[r²SCAN+U] BiCuRuO5 (C2/c, #15): total magnetic moment per atom = 0.00 Bohr magnetons per atom
[r2SCAN] Sr2CaZn (P4/mmm, #123): distance to the convex hull = 39 meV atom⁻¹, ρ_calc = 2.99 g/cc